Computed values

Pd3YBa2Sb4 (P-4m2, no. 115) by r2SCAN+rVV10 => energy above hull 77 meV/atom, cohesive energy 4.31 eV/atom, states at Fermi level 0.35 per eV per atom, unenhanced Sommerfeld coefficient 8.3 mJ/(mol K²), density 7.40 g/cm³, formation energy with spin-orbit coupling -0.976 eV/atom